DFT results

With r2SCAN+SOC, we obtain for VAg$_{3}$ [#221] (remark: another spin order may be lower) a magnetic moment per formula unit of 3.77 μB.
Calculations on AgCo$_{2}$Sn [#216] with PBE (remark: another spin order may be lower) yield a magnetic moment per formula unit of 2.86 μB.
With HSE06, we obtain for Fe$_{5}$ZrO$_{8}$ [#160] a magnetic moment per formula unit of 12.00 μB.
With r2SCAN, we obtain for Fe$_{3}$NiPt$_{4}$ [#51] a magnetic moment per formula unit of 12.05 μB.
Calculations on MgAgZn [#74] with r2SCAN yield a magnetic moment per formula unit of 0.00 μB.
Calculations on CrBrI$_{2}$ [#38] with rev-vdW-DF2+U (remark: not the ground state) yield a magnetic moment per formula unit of 3.0 μB.
With PW91, we obtain for FeCoPtNi [#47] a magnetic moment per formula unit of 5.59 μB.
Calculations on Rb2CrF4 [I4/mmm] with r2SCAN+U (remark: the magnetic order is undecided) yield a magnetic moment per formula unit of 4.00 μB.